compound; symmetry; method; result
Re3Sn; Pm-3n; PET-OMAD-S (machine-learned potential); "unit cell volume (Z = 2) 126.1 Å³; volume per atom 15.76 Å³"
Ti10CdIn; C2/m; OFR2; "unit-cell volume 417.7 Å³; number of atoms in the cell 24"
ScTi2NbC4; Imma; r2SCAN+rVV10; "volume of the conventional unit cell 348.0 Å³; number of formula units Z 4"
A15 Cr3Pt; -; r²SCAN; unit-cell volume (8 atoms) 99.70 Å³
IrAsF6; R-3; SevenNet-0 (machine-learned potential); "unit-cell volume (hexagonal axes) 342.0 Å³; number of atoms in the cell 24"
Sr3Y2Si3; P4/mbm; r²SCAN; volume of the unit cell (32 atoms) 915.5 Å³
Hf2Sn2SSe7; P3m1; rev-vdW-DF2; "volume of the conventional unit cell 304.0 Å³; number of formula units Z 1; volume per atom 25.34 Å³"
H2TeCl6; C2/c; r2SCAN+rVV10; "conventional cell volume (Z = 4) 878.0 Å³; volume per atom 24.39 Å³"
Mg4LaSi3; P4/mmm; mBEEF; "conventional cell volume 167.9 Å³; number of formula units Z 1; volume per atom 20.98 Å³"
In3GaO6; R-3; HSE; "volume of the conventional unit cell (hexagonal axes) 729.0 Å³; number of atoms in the cell 60"
K5AuAs2; R-3m; HSE; "unit cell volume (hexagonal axes) 778.9 Å³; number of formula units Z 3"
WIrGe2; Fm-3m; GGA-PBE; unit-cell volume (Z = 4) 239.8 Å³